## AlPd5I2 [I4/mmm]
r²SCAN+rVV10 results
layer strain upon isolation from the bulk: 0.0 %
interlayer d-spacing of the bulk: 9.93 Å
min. interlayer contact length: 3.94 Å

## Zn2TiHf [P4/mmm]
r²SCAN results
lightness (L*): 79
a* (CIELAB colour): 1
b* (CIELAB color): 5
CIE 1976 a,b chroma: 5